DFT results

According to DFT-HSE06, lanthanum incorporated on the molybdenum sublattice (12-fold site) in Mo3B2 in P4/mbm, tetragonal (1/18 substitution) has an energy of substitution of 5.8 eV. At the BEEF-vdW level, carbon incorporated on the oxygen sublattice in tausonite (SrTiO3) (1/24 substitution) (remark: doubtful: it includes the strain energy of another functional's geometry) shows an energy of substitution of 8.3 eV. At the DFT-PBEsol level, germanium incorporated on the gallium sublattice (site 3 of 3) in Ga5Al2As7 in Imm2, orthorhombic (1/10 substitution) (remark: doubtful) shows an energy of substitution of 1.2 eV. At the DFT-HSE06 level, Y substituting for Ba in BaMg2Si2 in I4/mmm (1 in 5) shows an energy of substitution of 0.6 eV. At the DFT-r2SCAN level, zinc incorporated on the gallium sublattice in Ru2GaB in P2_1/m, monoclinic (1/8 substitution) shows an energy of substitution of 0.4 eV. According to r2SCAN+D3(BJ)+SOC, iodine incorporated on the selenium sublattice in K2HgGeSe4 in I-42m, tetragonal (1/16 substitution) (remark: doubtful: it includes the strain energy of another functional's geometry) has an energy of substitution of 0.5 eV. At the DFT-PBEsol level, germanium incorporated on the arsenic sublattice in ScAsTe in P4/nmm, tetragonal (1/8 substitution) (remark: doubtful) shows an energy of substitution of 0.3 eV. According to DFT (LDA), antimony incorporated on the arsenic sublattice in Rb2GeAs2 in Ibam, orthorhombic (1/12 substitution) (remark: doubtful: it includes the strain energy of another functional's geometry) has an energy of substitution of 0.4 eV.